Calculated properties

FeZn₂Al (space group I4/mmm, #139) / DFT (r2SCAN) / mean Bader charge (Fe) -0.63 e / mean Bader charge (Zn) -0.33 e / mean Bader charge (Al) 1.29 e
WMo₂ (space group Cmmm, #65) / DFT (r2SCAN) / mean Bader charge (W) -0.10 e / mean Bader charge (Mo) 0.05 e
KBaCoH₆ (space group F-43m, #216) / DFT (r2SCAN) / mean Bader charge (K) 0.80 e / mean Bader charge (Ba) 1.50 e / mean Bader charge (Co) 0.44 e / mean Bader charge (H) -0.46 e
Y₄ZnS₂ (space group Cmcm, #63) / DFT (r2SCAN) / mean Bader charge (Y) 1.44 e / mean Bader charge (Zn) -2.21 e / mean Bader charge (S) -1.77 e
RbGeI3 (space group Pna21) / r2SCAN+rVV10 / mean Bader charge (Rb) 0.84 e / mean Bader charge (Ge) 0.72 e / mean Bader charge (I) -0.52 e
Ba₆PdSb₂ (space group P-62m, #189) / r2SCAN+rVV10 / mean Bader charge (Ba) 1.00 e / mean Bader charge (Pd) -2.15 e / mean Bader charge (Sb) -1.92 e
RhIr₂Al₃ (space group P4/mmm, #123) / DFT (r2SCAN) / mean Bader charge (Rh) -2.01 e / mean Bader charge (Ir) -2.34 e / mean Bader charge (Al) 2.23 e
TmNi₄In (space group F-43m, #216) / DFT (r2SCAN) / mean Bader charge (Tm) 1.51 e / mean Bader charge (Ni) -0.44 e / mean Bader charge (In) 0.26 e
Ag3PdF8 (space group C222) / DFT (r2SCAN) / mean Bader charge (Ag) 0.99 e / mean Bader charge (Pd) 1.85 e / mean Bader charge (F) -0.60 e
Rb₄AuOI (space group Cmcm, #63) / r2SCAN+rVV10 / mean Bader charge (Rb) 0.78 e / mean Bader charge (Au) -0.82 e / mean Bader charge (O) -1.49 e / mean Bader charge (I) -0.82 e
Y₃CoC₄ (space group Immm, #71) / DFT (r2SCAN) / mean Bader charge (Y) 1.71 e / mean Bader charge (Co) -0.11 e / mean Bader charge (C) -1.26 e
PbFe2PaO8 (space group I-4m2) / r2SCAN+U / mean Bader charge (Pb) 2.20 e / mean Bader charge (Fe) 1.86 e / mean Bader charge (Pa) 3.07 e / mean Bader charge (O) -1.12 e
RbAgGeF₆ (space group P312, #149) / DFT (r2SCAN) / mean Bader charge (Rb) 0.94 e / mean Bader charge (Ag) 0.80 e / mean Bader charge (Ge) 2.79 e / mean Bader charge (F) -0.76 e
double perovskite Cs₂NaFeCl₆ (space group Fm-3m, #225) / r2SCAN+U+rVV10 / mean Bader charge (Cs) 0.87 e / mean Bader charge (Na) 0.88 e / mean Bader charge (Fe) 1.71 e / mean Bader charge (Cl) -0.72 e
Ni₃Zn₃Ge (space group R-3m, #166) / DFT (r2SCAN) / mean Bader charge (Ni) -0.26 e / mean Bader charge (Zn) 0.27 e / mean Bader charge (Ge) -0.03 e
RuIrCuSi (space group F-43m, #216) / DFT (r2SCAN) / mean Bader charge (Ru) -0.30 e / mean Bader charge (Ir) -0.99 e / mean Bader charge (Cu) 0.32 e / mean Bader charge (Si) 0.97 e
BaAu2(SO4)4 (space group C2/m) / DFT (r2SCAN) / mean Bader charge (Ba) 1.79 e / mean Bader charge (Au) 1.32 e / mean Bader charge (S) 4.04 e / mean Bader charge (O) -1.29 e
FeNi₈Si₂ (space group Immm, #71) / DFT (r2SCAN) / mean Bader charge (Fe) 0.51 e / mean Bader charge (Ni) -0.19 e / mean Bader charge (Si) 0.50 e
Mn4FeRh5 (space group P4/mmm) / DFT (r2SCAN) / mean Bader charge (Mn) 0.81 e / mean Bader charge (Fe) 0.71 e / mean Bader charge (Rh) -0.79 e
La₃Ni₄Zn₄ (space group Immm, #71) / DFT (r2SCAN) / mean Bader charge (La) 1.32 e / mean Bader charge (Ni) -0.80 e / mean Bader charge (Zn) -0.19 e
C14H30O22S2Zn (space group P-1) / r2SCAN+rVV10 / mean Bader charge (Zn) 1.44 e / mean Bader charge (H) 0.53 e / mean Bader charge (C) 0.29 e / mean Bader charge (O) -1.29 e / mean Bader charge (S) 3.38 e
SrPd₂As (space group Pnma, #62) / DFT (r2SCAN) / mean Bader charge (Sr) 1.38 e / mean Bader charge (Pd) -0.45 e / mean Bader charge (As) -0.47 e
La₄Ni₃C₅ (space group C2/m, #12) / DFT (r2SCAN) / mean Bader charge (La) 1.47 e / mean Bader charge (Ni) -0.16 e / mean Bader charge (C) -1.08 e
C₁₆H₂₄N₆O₆S₂ (space group P-1, #2) / r2SCAN+rVV10 / mean Bader charge (C) 0.20 e / mean Bader charge (H) 0.27 e / mean Bader charge (O) -1.41 e / mean Bader charge (N) -1.34 e / mean Bader charge (S) 3.36 e